| Crystal | Space group | Case | Functional | Remark | Result |
|---|---|---|---|---|---|
| NaCl(100) [Fm-3m] grown on ZnIn2Se4(001) [I-4], lattice match 2 | - | - | r²SCAN+rVV10 with HSE06 band edges | - | VBO (film relative to the substrate) -2.95 eV; CBO (film relative to the substrate) 1.92 eV |
| C3H5N5O6 | P-1, no. 2 | - | r²SCAN+rVV10 | - | conduction-band density-of-states effective mass 20 m₀; conduction band effective density of states Nc at 300 K 2.2e+21 cm⁻³; splitting between the lowest and second-lowest conduction bands 0.03 eV; effective mass of holes 8.0 m₀; density of states effective mass of holes 6.9 m₀; effective valence band density of states (300 K) 4.5e+20 cm⁻³ |
| Ti3CuAl3Ge2 | P-62m, no. 189 | - | r2SCAN meta-GGA | - | elastic stiffness constant C11 222 GPa; elastic stiffness constant C12 100 GPa; elastic stiffness constant C13 85.6 GPa; elastic stiffness constant C33 199 GPa; elastic stiffness constant C44 92.1 GPa |
| BaSbSe2F(0 1 1) surface | P-1, no. 2 | terminated by Ba over Se, from the bulk band edges | r²SCAN+rVV10 | - | surface EA 3.5 eV |
| Ti4RhPd | P4/mmm, no. 123 | biaxially strained by -2% in the (001) plane | HSE06 hybrid DFT | - | lowest zone-centre optic mode frequency (negative when imaginary) 84.79 cm⁻¹ |
| Tb3WO6(BO3) | P63 | - | r2SCAN meta-GGA | - | ωLO,max 1379 cm⁻¹ |
| Cd2PtSSe2 | P-3m1, no. 164 | - | PET-OMAD-S (machine-learned potential) | without LO-TO splitting | highest phonon wavenumber at q = 0 (without LO–TO splitting) 190 cm⁻¹ |
| Rb3CuF5 | P4/mbm | - | r²SCAN+U | - | magnetisation μ0M 0.068 T |
| hexagonal boron nitride | - | carbon-for-nitrogen substitution paired with a carbon-for-nitrogen substitution | r2SCAN meta-GGA | - | donor level (1+/0) above Ev 0.06 eV; acceptor level (0/1-) above Ev 1.59 eV; double acceptor level (1-/2-) above Ev 3.32 eV |
| Ca2PdGe3 | P6/mmm, no. 191 | - | r2SCAN meta-GGA | - | bulk elastic modulus 66 GPa |
| Pb2CdO2ICl | Cm, no. 8 | - | r²SCAN + SOC | - | valence-band spin splitting 100 meV; linear-in-k valence-band spin-splitting parameter 0.75 eV Å; conduction-band spin splitting 19 meV; spin-splitting strength α in the conduction band 0.37 eV Å |
| Cu2Au5Zn5 | C2/m, no. 12 | - | r2SCAN meta-GGA | - | Cu 3d partial density of states at the Fermi level per eV per Cu atom 0.084; Au 5d partial density of states at the Fermi level per eV per Au atom 0.060; Zn 3d partial density of states at the Fermi level per eV per Zn atom 0.005 |
| platinum(IV) sulfide | R-3m, no. 166 | chlorine-for-sulfur substitution | HSE06 hybrid DFT | - | donor level (1+/0) above Ev 1.12 eV; donor level (1+/0) below Ec 0.64 eV; acceptor level (0/1-) above Ev 1.70 eV; acceptor level (0/1-) below Ec 0.06 eV |
| half-Heusler TaFeSb | - | - | r2SCAN meta-GGA | - | maximum longitudinal piezoelectric coefficient e33* 1.82 C/m2; largest longitudinal piezoelectric modulus d 10.9 pC/N; largest shear piezoelectric strain coefficient 18.9 pC/N; magnitude of dh 0.0 pC/N; piezoelectric voltage constant g33 maximized over crystal orientation 32.8 mV m/N; maximum thickness-mode electromechanical coupling coefficient k_t² 3.5 % |
| Li2MoOF5 | Cm, no. 8 | - | HSE06 hybrid DFT | - | maximum absolute site-projected moment within Mo spheres 0.45 μB |
| Sc11Nb3O24 | P1, no. 1 | native niobium interstitial | r²SCAN with HSE06 band edges | further charges may be stable | unpaired electron count at charge +5 0.00; unpaired electron count at charge +4 1; unpaired electron count at charge +3 2 |
| Sc4MgRu2Ga | R-3m, no. 166 | - | r2SCAN meta-GGA | - | calculated E_gap 0.0 eV |
| AgCdGaTe3 | C2221, no. 20 | - | r²SCAN+rVV10 | - | V/N 32 A^3/atom |
| Ba3Al2S6 | C2/c, no. 15 | - | r²SCAN+rVV10 shifted to the HSE06 gap | - | long-wavelength refractive index 2.13; high-frequency dielectric constant ε∞ 4.53; optical constant n at 589 nm 2.20; optical birefringence (λ → ∞) 0.052; Δn(589 nm) 0.059; Abbe no. 22 |
| CaHfCl6 | P-31c, no. 163 | - | r²SCAN+rVV10 | - | shear elastic modulus 6.6 GPa; modulus of elasticity 17.2 GPa; Poisson's ratio 0.30; ρ 3.19 g/cm^3; bulk modulus under hydrostatic loading 13.3 GPa; universal anisotropic index 0.84 |
| WC-terminated W2C(110) (ζ-Fe2N structure)/Sb(0001) interface | - | - | r²SCAN+rVV10 | - | work of interfacial separation per unit area 1.46 J/m^2; Young contact angle θY 0 degrees; film–substrate separation 2.23 Å |
| Bi2SeS2 | R-3m, no. 166 | hole carriers | HSE06 + SOC | - | Seebeck coefficient at 900 K and a carrier concentration of 1e+19 cm⁻³ 460 μV K⁻¹; Seebeck coefficient at 900 K and a carrier concentration of 1e+20 cm⁻³ 370 μV K⁻¹; Seebeck coefficient at 900 K and a carrier concentration of 1e+21 cm⁻³ 186 μV K⁻¹ |
| LaZn12 | I4/mmm, no. 139 | - | r2SCAN meta-GGA | - | shear elastic modulus 59.5 GPa; modulus of elasticity 146 GPa; Poisson's ratio 0.23; ρ 7.50 g/cm^3; bulk modulus under hydrostatic loading 88.6 GPa; universal anisotropic index 0.16 |
| MgZn2-type KAg2 | - | - | r2SCAN meta-GGA | - | Ag 4d partial density of states at the Fermi level per eV per Ag atom 0.023 |